At the r2SCAN+U shifted to the HSE06 gap level, RbK2CeI6 (#146) shows a threshold energy for direct absorption of 1 per micrometer of 5.12 eV, a theoretical absorption onset relative to the band gap of 0.68 eV, a threshold energy for direct absorption of 10 per micrometer of 5.91 eV, a direct absorption coefficient at 589 nm of 0.00 per μm and a theoretical maximum power conversion efficiency of a 0.5 μm thick solar cell from direct absorption of 0.0 %.
At the r2SCAN shifted to the HSE06 gap level, K2BaAm2O7 (I4/mmm) shows a threshold energy for direct absorption of 1 per micrometer of 2.93 eV, a theoretical absorption onset relative to the band gap of 0.04 eV, a threshold energy for direct absorption of 10 per micrometer of 3.21 eV, a direct absorption coefficient at 589 nm of 0.00 per μm and a theoretical maximum power conversion efficiency of a 0.5 μm thick solar cell from direct absorption of 5.0 %.
According to r2SCAN+U+rVV10 shifted to the HSE06 gap, MgMnIn2Br6 (#2) has a threshold energy for direct absorption of 1 per micrometer of 3.71 eV, a theoretical absorption onset relative to the band gap of 0.11 eV, a threshold energy for direct absorption of 10 per micrometer of 4.23 eV, a direct absorption coefficient at 589 nm of 0.00 per μm and a theoretical maximum power conversion efficiency of a 0.5 μm thick solar cell from direct absorption of 0.5 %.
At the r2SCAN shifted to the HSE06 gap level, Rb3CaPb2F9 (P-3m1) shows a threshold energy for direct absorption of 1 per micrometer of 5.31 eV, a theoretical absorption onset relative to the band gap of 0.04 eV, a threshold energy for direct absorption of 10 per micrometer of 5.56 eV, a direct absorption coefficient at 589 nm of 0.00 per μm and a theoretical maximum power conversion efficiency of a 0.5 μm thick solar cell from direct absorption of 0.0 %.
According to r2SCAN+rVV10 shifted to the HSE06 gap, C25H28N2O12S2 (#1) has a threshold energy for direct absorption of 1 per micrometer of 3.47 eV, a theoretical absorption onset relative to the band gap of 0.04 eV, a threshold energy for direct absorption of 10 per micrometer of 3.67 eV, a direct absorption coefficient at 589 nm of 0.00 per μm and a theoretical maximum power conversion efficiency of a 0.5 μm thick solar cell from direct absorption of 1.4 %.
According to r2SCAN+rVV10 shifted to the HSE06 gap, K2SiO2(OH)2·5H2O (#4) has a threshold energy for direct absorption of 1 per micrometer of 7.16 eV, a theoretical absorption onset relative to the band gap of 0.66 eV, a threshold energy for direct absorption of 10 per micrometer of 8.13 eV, a direct absorption coefficient at 589 nm of 0.00 per μm and a theoretical maximum power conversion efficiency of a 0.5 μm thick solar cell from direct absorption of 0.0 %.
At the r2SCAN+rVV10 shifted to the HSE06 gap level, Na3LaS3 (#148) shows a threshold energy for direct absorption of 1 per micrometer of 4.16 eV, a theoretical absorption onset relative to the band gap of 0.03 eV, a threshold energy for direct absorption of 10 per micrometer of 4.44 eV, a direct absorption coefficient at 589 nm of 0.00 per μm and a theoretical maximum power conversion efficiency of a 0.5 μm thick solar cell from direct absorption of 0.0 %.
At the r2SCAN shifted to the HSE06 gap + SOC level, KTlZnBr4 (#11) shows a threshold energy for direct absorption of 1 per micrometer of 4.51 eV, a theoretical absorption onset relative to the band gap of 0.03 eV, a threshold energy for direct absorption of 10 per micrometer of 4.63 eV, a direct absorption coefficient at 589 nm of 0.00 per μm and a theoretical maximum power conversion efficiency of a 0.5 μm thick solar cell from direct absorption of 0.0 %.
According to r2SCAN+rVV10 shifted to the HSE06 gap, Tl5LaCl8 (#82) has a threshold energy for direct absorption of 1 per micrometer of 4.46 eV, a theoretical absorption onset relative to the band gap of 0.17 eV, a threshold energy for direct absorption of 10 per micrometer of 4.63 eV, a direct absorption coefficient at 589 nm of 0.00 per μm and a theoretical maximum power conversion efficiency of a 0.5 μm thick solar cell from direct absorption of 0.0 %.
According to r2SCAN+rVV10 shifted to the HSE06 gap, C14H14CuN4O8 (#2) has a threshold energy for direct absorption of 1 per micrometer of 4.49 eV, a theoretical absorption onset relative to the band gap of 0.41 eV, a threshold energy for direct absorption of 10 per micrometer of 5.22 eV, a direct absorption coefficient at 589 nm of 0.00 per μm and a theoretical maximum power conversion efficiency of a 0.5 μm thick solar cell from direct absorption of 0.0 %.
According to r2SCAN shifted to the HSE06 gap, orthorhombic AgSCN has a threshold energy for direct absorption of 1 per micrometer of 3.82 eV, a theoretical absorption onset relative to the band gap of 0.26 eV, a threshold energy for direct absorption of 10 per micrometer of 4.63 eV, a direct absorption coefficient at 589 nm of 0.00 per μm and a theoretical maximum power conversion efficiency of a 0.5 μm thick solar cell from direct absorption of 0.3 %.
According to r2SCAN+U shifted to the HSE06 gap, NaMgUBr6 (#163) has a threshold energy for direct absorption of 1 per micrometer of 3.03 eV, a theoretical absorption onset relative to the band gap of 0.00 eV, a threshold energy for direct absorption of 10 per micrometer of 3.37 eV, a direct absorption coefficient at 589 nm of 0.00 per μm and a theoretical maximum power conversion efficiency of a 0.5 μm thick solar cell from direct absorption of 3.9 %.